- zinc scandium aluminum sulfide ZnScAlS4 (Imma, no. 74): r2SCAN stiffness coefficient c11 149 GPa, stiffness coefficient c12 39.2 GPa, stiffness coefficient c13 65.9 GPa, stiffness coefficient c22 154 GPa, stiffness coefficient c23 71.0 GPa, stiffness coefficient c33 123 GPa